Computed values

Crystal & Symmetry & Functional & Result \\
\hline
Ag6SnSO8 & I41/amd & GAM & cell volume (64 atoms) 1085 Å³ \\
LaCu2In3 & P6/mmm & optB86b-vdW & unit cell volume 128.3 Å³; number of formula units Z 1; volume per atom 21.38 Å³ \\
ScHfC2 & R-3m & DFT (PBEsol) & unit cell volume (hexagonal axes) 147.9 Å³; number of atoms in the cell 12; volume per atom 12.32 Å³ \\
HfZr9In2 & Amm2 & DFT (r2SCAN) & volume of the conventional unit cell 549.8 Å³; number of formula units Z 2 \\
tetragonal Ni₂Co₃Si₅ & P4/mmm, #123 & DFT (r2SCAN) & unit cell volume 106.7 Å³; number of formula units Z 1 \\
orthorhombic KCO₂ & Pbam, #55 & DFT (PBE) & volume of the unit cell (Z = 4) 240.0 Å³ \\
monoclinic BiLiBaTe₃ & P2₁/m, #11 & hybrid DFT (HSE06) & unit-cell volume 416.2 Å³; number of formula units Z 2 \\
SrLaCuO4 & I4mm & DFT (PBE) & unit-cell volume (Z = 2) 188.3 Å³ \\